When ScNbAs in P4/nmm is calculated with PBEsol+DMFT, the electronic specific heat coefficient C_el/T is 3.603 mJ/(mol K²). We ran PBEsol+DMFT on Ba2Rh4Ga2AsP in Amm2 and found that its electronic specific heat coefficient C_el/T is 6.84 mJ/(mol K²). We ran r2SCAN on Ca6Mg3In in P21/m and found that its formation energy relative to the convex hull is 52 meV/atom, its E_coh per atom is 2.17 eV per atom, its D(E_F) is 0.71 per eV per atom, its unrenormalised electronic heat capacity coefficient is 16.8 mJ/(mol K²) and its theoretical density is 2.19 g/cm³. We ran r2SCAN on PaFeSi in Cmcm and found that its formation energy relative to the convex hull is 0.0 meV/atom, its E_coh per atom is 5.71 eV per atom, its D(E_F) is 0.66 per eV per atom, its unrenormalised electronic heat capacity coefficient is 4.68 mJ/(mol K²), its theoretical density is 10.14 g/cm³ and its formation energy E_f calculated with spin–orbit coupling (SOC) is -0.487 eV per atom. When a (10-11) slab of Co3Al4 in R-3m (3.4 Å film) is calculated with PBEsol+DMFT, the electronic specific heat coefficient C_el/T is 48.706 mJ/(mol K²). We ran r2SCAN+rVV10 on amorphous Te58Se26As16 (remark: a learned potential made the glass) and found that its S_vib at T = 300 K is 5.81 k_B per atom and its zero-point energy (ZPE) is 19.7 meV/atom. We ran r2SCAN on Mg3Sb in I4/mmm and found that its formation energy relative to the convex hull is 143 meV/atom, its E_coh per atom is 2.10 eV per atom, its D(E_F) is 0.30 per eV per atom, its unrenormalised electronic heat capacity coefficient is 2.84 mJ/(mol K²), its theoretical density is 3.56 g/cm³ and its formation energy E_f calculated with spin–orbit coupling (SOC) is -0.179 eV per atom. We ran r2SCAN on MgCuBi in P63mc and found that its formation energy relative to the convex hull is 108 meV/atom, its E_coh per atom is 2.70 eV per atom, its D(E_F) is 0.18 per eV per atom, its unrenormalised electronic heat capacity coefficient is 1.26 mJ/(mol K²), its theoretical density is 7.69 g/cm³ and its formation energy E_f calculated with spin–orbit coupling (SOC) is -0.044 eV per atom. We ran r2SCAN on Y3Mg3Ir2Ga in P-62m and found that its formation energy relative to the convex hull is 59 meV/atom, its E_coh per atom is 4.45 eV per atom, its D(E_F) is 0.48 per eV per atom, its unrenormalised electronic heat capacity coefficient is 10.17 mJ/(mol K²), its theoretical density is 6.96 g/cm³ and its formation energy E_f calculated with spin–orbit coupling (SOC) is -0.599 eV per atom. When HfNiRh2 in P4/mmm is calculated with r2SCAN, the formation energy relative to the convex hull is 2 meV/atom, the E_coh per atom is 6.17 eV per atom, the D(E_F) is 0.76 per eV per atom, the unrenormalised electronic heat capacity coefficient is 7.16 mJ/(mol K²), the theoretical density is 12.82 g/cm³ and the formation energy E_f calculated with spin–orbit coupling (SOC) is -0.693 eV per atom. When AuZn3Ga in P21 is calculated with r2SCAN, the formation energy relative to the convex hull is 92 meV/atom, the E_coh per atom is 2.19 eV per atom, the D(E_F) is 0.26 per eV per atom, the unrenormalised electronic heat capacity coefficient is 3.00 mJ/(mol K²), the theoretical density is 9.59 g/cm³ and the formation energy E_f calculated with spin–orbit coupling (SOC) is -0.061 eV per atom. When amorphous Ta65Al27Hf8 oxide is calculated with r2SCAN+rVV10 (remark: a learned potential made the glass), the S_vib at T = 300 K is 2.26 k_B per atom and the zero-point energy (ZPE) is 76.0 meV/atom. When a (100) slab of CoNiCu in P4/nmm (4.9 Å film) is calculated with PBEsol+DMFT, the electronic specific heat coefficient C_el/T is 59.97 mJ/(mol K²). When InTa4Se8 in F-43m is calculated with r2SCAN, the formation energy relative to the convex hull is 22 meV/atom, the E_coh per atom is 5.06 eV per atom, the D(E_F) is 0.57 per eV per atom, the unrenormalised electronic heat capacity coefficient is 17.4 mJ/(mol K²), the theoretical density is 8.25 g/cm³ and the formation energy E_f calculated with spin–orbit coupling (SOC) is -0.872 eV per atom. When Ca4P2Te in I-42d is calculated with r2SCAN+rVV10, the C_V at 50 K is 45.5 J/(mol K), the C_V at 100 K is 107.8 J/(mol K), the C_V at 200 K is 151.9 J/(mol K), the C_V at 298 K is 163.8 J/(mol K), the C_V at 600 K is 171.5 J/(mol K) and the C_V at 1000 K is 173.6 J/(mol K). When CrNiIr in Imm2 is calculated with r2SCAN, the formation energy relative to the convex hull is 77 meV/atom, the E_coh per atom is 5.18 eV per atom, the D(E_F) is 0.73 per eV per atom, the unrenormalised electronic heat capacity coefficient is 5.19 mJ/(mol K²), the theoretical density is 13.44 g/cm³ and the formation energy E_f calculated with spin–orbit coupling (SOC) is -0.095 eV per atom.